Simulation summary

r²SCAN+rVV10 run on Ca2Zn2Bi3 in C2/m finished: cell volume (Z = 4) = 774.2 Å³
r2SCAN run on Ti5Pt2AuC4 in P-3m1 finished: cell volume (Z = 1) = 147.2 Å³
r²SCANh run on Ta4Pb5O15 in P-3m1 finished: cell volume (Z = 1) = 322.8 Å³
PBE run on Al5N2P2As in Cm finished: cell volume (Z = 2) = 327.9 Å³, volume per atom = 16.39 Å³
mBEEF run on SnVO4 in Cmmm finished: cell volume = 132.5 Å³, number of atoms in the cell = 12
MACE-MPA-0 (machine-learned potential) run on κ-carbide Co3AlC finished: cell volume = 51.43 Å³, number of atoms in the cell = 5
SevenNet-l3i5 (machine-learned potential) run on Ni3PtSi8 in P4/mmm finished: cell volume (12 atoms) = 168.5 Å³
r2SCAN run on InRu5Zr2B2 in P4/mbm finished: cell volume = 279.4 Å³, number of atoms in the cell = 20, volume per atom = 13.97 Å³